DFT results

At the PBEsol level, a neutral molybdenum vacancy (V_{Mo}) (next to 7 Ta and 1 W) in orthorhombic Ta5WMo6 (Immm, orthorhombic) (24-atom cell, from the pure elements) shows a ΔEf of 3.68 eV.
At the r2SCAN level, monoclinic Ac2CuSnO6 (C2/m, monoclinic) shows an energy above the ground-state hull of 32 meV per atom, a cohesion energy of 5.69 eV atom⁻¹, a calculated density of 8.86 g/cm³ and a ΔEf with SOC of -2.563 eV atom⁻¹.
According to r2SCAN, monoclinic NbMn2P12 (C2/c, monoclinic) has an elastic tensor component C46 of 11.4 GPa.
According to r2SCAN, monoclinic Li2ZrF6 (C2/c, monoclinic) has an ωLO,max of 684 cm⁻¹.
At the r2SCAN level, cubic NiAuBi (F-43m, cubic) shows a R at λ = 450 nm of 55 %, a R at λ = 550 nm of 66 %, a R at λ = 633 nm of 62 % and a R at λ = 650 nm of 62 %.
According to r2SCAN, rhombohedral Zr4CuC2N (R-3m, rhombohedral) has a bulk modulus B of 182 GPa.
According to r2SCAN, MgCuAl4 (Cmcm) has an elastic tensor component C44 of 40.8 GPa, an elastic tensor component C55 of 54.2 GPa and an elastic tensor component C66 of 29.2 GPa.
According to r2SCAN, rhombohedral ordered MgSe0.25Te0.75 (R3m, rhombohedral) has a lowest zone-center optical phonon frequency (negative if imaginary) of 32.69 cm⁻¹, a ⟨ε∞⟩ of 4.825, a direction-averaged n(0) of 2.197 and an extraordinary minus ordinary refractive index of -0.002.
At the r²SCAN+rVV10 level, rhombohedral Bi3In3Se8 (R-3m, rhombohedral) shows an ω_max of 189 cm⁻¹, a DOS-weighted average phonon frequency ωav of 101 cm⁻¹, a θD (from mean phonon frequency) of 193 K, a largest gap in the phonon spectrum of 0 cm⁻¹, an E_ZPE of 18.7 meV per atom and a specific isochoric heat capacity cv at T = 298 K of 0.213 J/g·K.
According to r²SCAN shifted to the HSE06 gap, triclinic Er2CuGe4O12 (P-1, triclinic) has a n∞ of 1.74, an electronic contribution to the dielectric constant of 3.02, an index of refraction n for 589 nm light of 1.76, a long-wavelength birefringence of 0.065, a birefringence value (Δn) at λ = 589 nm of 0.070 and an Abbe value of 57.
At the r2SCAN level, the (110) surface of monoclinic BaPt2Ga2 (P21/c, monoclinic) (top layer Ba, then BaGa) shows a surface formation energy of 0.78 J/m².
According to HSE06, a fluorine-on-selenium substitution (F_{Se}) in monoclinic Ag2CdSiTe2Se2 (C2, monoclinic) has an ε(0/+1) − Ev of 1.31 eV and an Ec − ε(0/+1) of 0.01 eV.
According to HSE06, orthorhombic Mg2ZnCdPt2O8 (Imm2, orthorhombic) has a lowest zone-center optical phonon frequency (negative if imaginary) of 115.3 cm⁻¹.
According to r2SCAN, B incorporated on Al or In sites at the In0.5Al0.5As/InP(001) heterojunction interface (1.43×10¹⁴ per cm²) has a ΔE (substituting for In in bulk InP, relative to the main interface site) of 0.09 eV, a dopant energy when replacing indium in the seventh atomic layer on the InP side, referenced to the principal interface site of 0.09 eV, an energy of the impurity replacing In in the third atomic layer of InP with respect to the main interface site of 0.00 eV, an energy change on moving the impurity from the main interface site to the In site in the first atomic layer of InP of 0.05 eV, a relative energy (Al site in the 2nd atomic layer of In0.5Al0.5As vs. main interface site) of 0.14 eV and a ΔE (substituting for In in bulk In0.5Al0.5As, relative to the main interface site) of 0.34 eV.
At the HSEsol level, hexagonal Ba14RhAg13Sb13H (P-6, hexagonal) shows a calculated density of 6.56 g/cm³ and a formation energy ΔEcp relative to the most competing phases of 64 meV per atom.
At the r2SCAN level, a neutral sodium vacancy (V_{Na}) in triclinic Na2Ba2UO2S4 (P-1, triclinic) (Na-rich) shows a defect formation energy (no ionic relaxation) of 3.90 eV and a change in net magnetisation of 0.9 μB.
According to r2SCAN, alpha-OsP4 (P21/c) (at 300 K) has a grain-interior phonon thermal conductivity parallel to a at 100 nm grain size of 8.0 W m⁻¹ K⁻¹, a κL along b in a single 100 nm grain of 8.6 W m⁻¹ K⁻¹ and a c-axis lattice thermal conductivity of a single 100 nm grain of 9.9 W m⁻¹ K⁻¹.
At the GW (G0W0 from HSE06) level, rhombohedral AgBiS2 (R3m, rhombohedral) shows a calculated Eg (direct) of 2.597 eV.
According to r2SCAN, the (101) surface of tetragonal Rh5Zn4Si (P4/mmm, tetragonal) (5.8 Å film) has a mean nearest-neighbour (NN) spacing of 2.464 Å, a slab thickness between the outermost nuclei of 5.554 Å and a shortest interatomic distance of 2.296 Å.
According to PET-OMAD-S (machine-learned potential), triclinic CoNiAl12 (P-1, triclinic) has an atomic volume of 15.2 Å^3/atom.
According to r²SCAN+rVV10, SrAg3Sb2 (C2/m) has a color coordinate L* of 73, a CIE a* of 1, a CIE b* of -3 and a CIELAB chroma of 3.
According to PET-OMat-S (machine-learned potential), tetragonal HfPdCuGa2 (I-4m2, tetragonal) has a lowest zone-center optical phonon frequency (negative if imaginary) of 70.92 cm⁻¹.
According to r2SCAN, C15b MgCu4Sn has an atomic volume of 14.2 Å^3/atom.
At the HSE06 + spin-orbit coupling level, n-type conduction in orthorhombic MgMoO4 (Cmcm, orthorhombic) (remark: The electrons are so heavy that they may hop rather than move in bands, which the calculation assumes) shows a Seebeck coefficient at 900 K and a carrier concentration of 1e+18 cm⁻³ of -890 μV K⁻¹, a Seebeck coefficient at 900 K and a carrier concentration of 1e+19 cm⁻³ of -692 μV K⁻¹, a Seebeck coefficient at 900 K and a carrier concentration of 1e+20 cm⁻³ of -493 μV K⁻¹ and a Seebeck coefficient at 900 K and a carrier concentration of 1e+21 cm⁻³ of -294 μV K⁻¹.